Simulation summary

Calculations on zircon-type thulium orthovanadate (at 600 K) with DFT-r2SCAN yield a frequency ω at which the normalized cumulative κL reaches 50% of 67 cm^-1 and a frequency ω at which the normalized cumulative κL reaches 90% of 312 cm^-1.